DFT results

With GGA-PBEsol, we obtain for La4Y2C3Se3 in C2/m a conventional cell volume of 538.0 Å³ and a number of atoms in the cell of 24. With PET-MAD-S 1.6+D3(BJ) (machine-learned potential), we obtain for orthorhombic InSc3N4 in Pmmm, #47 a conventional cell volume of 91.97 Å³ and a number of atoms in the cell of 8. With PET-OMat-S (machine-learned potential), we obtain for SrCuSb in P63/mmc a conventional cell volume of 158.3 Å³, a number of atoms in the cell of 6 and a volume per atom of 26.39 Å³. With MACE-MPA-0 (machine-learned potential), we obtain for hexagonal Ni3N a conventional cell volume (8 atoms) of 76.70 Å³ and a volume per atom of 9.587 Å³. With r²SCAN, we obtain for orthorhombic Pb2GeS4 in Ibam, #72 a conventional cell volume (28 atoms) of 852.3 Å³ and a volume per atom of 30.44 Å³. With MACE-MPA-0 (machine-learned potential), we obtain for orthorhombic Pd3Eu2 in Immm, #71 a conventional cell volume (Z = 2) of 231.7 Å³. With PBE+U, we obtain for NaMnInF6 in P321 a conventional cell volume (Z = 3) of 389.1 Å³. With GGA-PBE, we obtain for rhombohedral Na2TeCl3Br3 in R3m, #160 a conventional cell volume (hexagonal axes) of 902.5 Å³ and a number of atoms in the cell of 27. Calculations on tetragonal Fe2KF6 in P4/mmm, #123 with r²SCAN yield a conventional cell volume (9 atoms) of 126.7 Å³. Calculations on trigonal Cd2MgSe3 in P-3m1, #164 with PBEsol+D3 yield a conventional cell volume of 128.4 Å³ and a number of formula units Z of 1. Calculations on cubic GaNiRuZr in F-43m, #216 with GGA-PBEsol yield a conventional cell volume (Z = 4) of 232.5 Å³. With PET-OMat-S (machine-learned potential), we obtain for tetragonal MoW in P4/nmm, #129 a conventional cell volume of 63.92 Å³ and a number of atoms in the cell of 4. Calculations on tetragonal NbCsRb2O4 in I-42m, #121 with GGA-PBEsol yield a conventional cell volume of 391.7 Å³ and a number of formula units Z of 2. Calculations on TiW2NbO8 in Cmm2 with GGA-PBE yield a conventional cell volume (Z = 2) of 273.7 Å³. Calculations on orthorhombic Zn4Pd3AgBa2 in C222, #21 with PET-OMat-S (machine-learned potential) yield a conventional cell volume of 446.1 Å³ and a number of atoms in the cell of 20. Calculations on hexagonal Al3Pd2Sc3Si in P-62m, #189 with r²SCAN yield a conventional cell volume (9 atoms) of 157.8 Å³. Calculations on trigonal Si3Ge2Sn in P3m1, #156 with GGA-PBE yield a conventional cell volume (6 atoms) of 142.9 Å³ and a volume per atom of 23.81 Å³. Calculations on MgCaSiO4 olivine with revPBE+D3 yield a conventional cell volume (Z = 4) of 341.3 Å³ and a volume per atom of 12.19 Å³. Calculations on triclinic SnAl2I4Br2 in P1, #1 with HSE06+D3 yield a conventional cell volume of 367.9 Å³, a number of atoms in the cell of 9 and a volume per atom of 40.88 Å³. With BEEF-vdW, we obtain for YScCu2Si2 in Imm2 a conventional cell volume (Z = 4) of 419.5 Å³. With r²SCAN, we obtain for Ca2ZnIn2 in C2/m a conventional cell volume (20 atoms) of 533.4 Å³. With r²SCAN, we obtain for orthorhombic MoTi3Si4 in Pmmm, #47 a conventional cell volume (Z = 1) of 115.3 Å³. With PET-OMat-S (machine-learned potential), we obtain for cubic Mn2VAs in Fm-3m, #225 a conventional cell volume (16 atoms) of 187.9 Å³ and a volume per atom of 11.74 Å³. With GGA-PBEsol, we obtain for Zr2HfC2N in P-3m1 a conventional cell volume (6 atoms) of 73.65 Å³ and a volume per atom of 12.27 Å³. Calculations on rhombohedral RuKO3 in R-3m, #166 with r²SCAN yield a conventional cell volume (hexagonal axes, Z = 9) of 612.9 Å³. With GGA-PBEsol, we obtain for trigonal SnLi2F6 in P-31m, #162 a conventional cell volume (Z = 1) of 97.01 Å³. With Stillinger-Weber (force field), we obtain for monoclinic Cd6SeS3Te2 in C2, #5 a conventional cell volume of 674.8 Å³ and a number of formula units Z of 2. With GGA-PBEsol, we obtain for tetragonal Pb2SnNiSr in I4mm, #107 a conventional cell volume of 257.7 Å³ and a number of formula units Z of 2. With PBE+D3, we obtain for fcc Pb a conventional cell volume of 122.0 Å³ and a number of atoms in the cell of 4. Calculations on tetragonal Zr2SiSb3 in P-4m2, #115 with SevenNet-l3i5 (machine-learned potential) yield a conventional cell volume of 134.3 Å³ and a number of formula units Z of 1. Calculations on tetragonal Ir2ThBaSi6 in P4mm, #99 with r²SCAN yield a conventional cell volume (Z = 1) of 185.0 Å³ and a volume per atom of 18.50 Å³. Calculations on trigonal MgHg2SSe2 in P3m1, #156 with PET-MAD-S 1.6 (machine-learned potential) yield a conventional cell volume of 328.6 Å³ and a number of formula units Z of 2.